Simulation summary

Y substituting for Ti at the C49-TiSi2(021)/Si(110) interface, sheet concentration of 1.19×10¹⁴ atoms/cm² by HSE06 (remark: the contact is strongly strained; an idealized interface; the same calculation in r2SCAN failed its lab check) → E_seg (bulk C49-TiSi2 → interface) -1.81 eV
Sr2H3I [P-3m1] by r2SCAN → magnetic moment 0.00 μB/atom